Simulation summary

tetragonal Pt8Sn (I4/mmm); SevenNet-l3i5 (machine-learned potential); average volume per atom 16.2 Å^3/atom
glassy Ti0.38Zr0.28Y0.21Lu0.13O1.83; r²SCAN+rVV10 (remark: a learned potential made the glass; this method failed its lab check; its conductivities tend to be low); κAF(300 K) 0.975 W/m·K; thermal diffusivity α at 300 K 0.381 mm²/s
triclinic CaCo2(P2O7)2 (P1); r²SCAN+U; bulk/shear modulus ratio 1.77; speed of sound (longitudinal) 6.60 km/s; transverse speed of sound 3.75 km/s; Debye sound velocity vD 4.17 km/s; Debye temperature TD 545 K; lower limit of lattice thermal conductivity 1.5 W/m·K
orthorhombic SrCaAgAu (Amm2); r2SCAN meta-GGA; bulk elastic modulus 40 GPa
NbVF6 (I4/mmm), +1.5% biaxial strain in the (001) plane; WC; net magnetization 0.00 Bohr magnetons per atom
rhombohedral Ga3O3(PO4) (R3m), at 300 K; r2SCAN meta-GGA; κL along a in a single 100 nm grain 4.5 W/m·K; lattice contribution to the thermal conductivity along b within one grain of size 100 nm 4.5 W/m·K; lattice contribution to the thermal conductivity along c within one grain of size 100 nm 4.1 W/m·K
orthorhombic Ti6Co5Ir (Immm), -1% uniaxial strain along [010]; PBEsol+DMFT; maximum long-time d-shell magnetic moment in the paramagnetic phase 0.514 Bohr magnetons; largest instantaneous d-shell magnetic moment 1.617 Bohr magnetons; quasiparticle mass enhancement factor m*/mb 1.654
trigonal CuRhF6 (P-31c); r2SCAN meta-GGA; average volume per atom 11.2 Å^3/atom